DFT results

1. MgVSiO5 (P1, No. 1): DFT-HSE06 max. abs. magnetic moment per V atom (within atomic spheres) 0.74 Bohr magnetons
2. yttrium molybdenum nitride (YMoN3) (C2/c, No. 15): DFT-HSE06 calculated band-gap energy 3.01 eV
3. scandium(III) bromide (ScBr3) (R-3, No. 148): r²SCAN+rVV10 and r²SCAN wavenumber of the most intense infrared band 214 cm⁻¹, intensity of the strongest infrared line 760 km/mol, IR intensity summed over all modes 983 km/mol, largest ωLO among the polar modes 325 cm⁻¹
4. rubidium scandium plutonium sulfide (Rb3Sc2PuS6) (C2/m, No. 12): r²SCAN+rVV10 energy above hull (E_hull) 12 meV per atom, E_coh 4.75 eV/atom, ρ_calc 4.26 g/cm^3, ΔEf with SOC -1.983 eV/atom
5. boron nitride (BN) (F-43m, No. 216), compare: structure: RPBE against the same structure relaxed again RPBE energy relative to the lower-energy structure reported for its trial 148 meV per atom
6. chalcopyrite copper gallium ditelluride, -0.75% [001] uniaxial strain: DFT-HSE06 (remark: without LO-TO splitting) top zone-centre optical mode 210 cm⁻¹
7. lithium manganese chloride (Li2MnCl4) (I-4, No. 82): DFT-HSE06 V/N 24.7 Å³/atom
8. CuBSe2(101) (I-42d) with a CdF2(110) (Fm-3m) overlayer: r²SCAN+rVV10 with HSE06 band edges hole barrier from CdF2 into CuBSe2 -4.35 eV, electron barrier from CuBSe2 into CdF2 -1.47 eV
9. magnesium zinc nitride (MgZn2N2) (P-3m1, No. 164): DFT-r2SCAN Fröhlich α for holes 1.5, Fröhlich α for electrons 0.51
10. scandium orthotantalate (ScTaO4) (Pnc2, No. 30): DFT-r2SCAN Sc rms displacement from equilibrium along a, ⟨u_a²⟩^(1/2), at 298 K 0.064 Å, square root of the b-axis mean-square displacement of Sc at 298 K 0.067 Å, r.m.s. amplitude of thermal vibration of Sc along the c-axis at T = 298 K 0.068 Å, Ta rms displacement from equilibrium along a, ⟨u_a²⟩^(1/2), at 298 K 0.055 Å, square root of the b-axis mean-square displacement of Ta at 298 K 0.055 Å, r.m.s. amplitude of thermal vibration of Ta along the c-axis at T = 298 K 0.058 Å
11. Sr3In2O6 (I4/mmm): DFT-HSE06 optical dielectric constant 3.67, refraction index 1.92, birefringence δ 0.060, reflectivity below the band gap 0.099, electronic polarizability 19.4 Å³ per formula unit
12. Fe(SeO3)F (P21/c, No. 14): r²SCAN+U net magnetic moment μ 0.00 μB per atom
13. ordered Hf0.5Ti1.5C (P-3m1, No. 164): DFT-r2SCAN absorption cross section per unit volume of a small sphere in water from 400 to 700 nm 14 μm²/μm³, absorption cross section per unit volume of a small sphere in water from 700 to 1350 nm 7.8 μm²/μm³
14. Ba3NbP3O (Pnma): r²SCAN+rVV10 modulus of elasticity in shear 18.1 GPa, tensile modulus 47.9 GPa, transverse contraction ratio 0.32, ρ_calc 4.24 g/cm^3, bulk modulus −V(∂P/∂V) 45.0 GPa, elastic anisotropy index Aᵁ 1.1
15. La-Rh-Al compound La3RhAl (C2/m, No. 12): DFT-r2SCAN bare plasma frequency ωpl 2.43 eV, rms band velocity at the Fermi level 2.95 ×10⁵ m/s, ρ·λ 26.4 ×10⁻¹⁶ Ω m², smallest principal plasma frequency 2.20 eV, largest intraband plasma frequency 2.78 eV, ρ0λ along the best axis 21.0 ×10⁻¹⁶ Ω m²
16. Ca2HfCrC2N2 (P63/mmc, No. 194), double counting: fixed, bands: r2scan, kelvin: 600: r²SCAN+DMFT at 600 K with a fixed double counting relative DMFT spectral weight of the magnetic ions at the poorer gap edge (taken as 0 for no gap or a gap set by a wide band) 0.00 %